First-principles data

Compound  Symmetry  Functional  Peak figure of merit with holes at 600 K for the lattice scaled from 300 K
Zn2SiS4  I-42m, tetragonal  derived from AMSET without the carriers' screening of phonons (r2SCAN's bands fitted to HSE06's, with spin-orbit coupling), and from the phonons' Boltzmann equation (r2SCAN)  0.057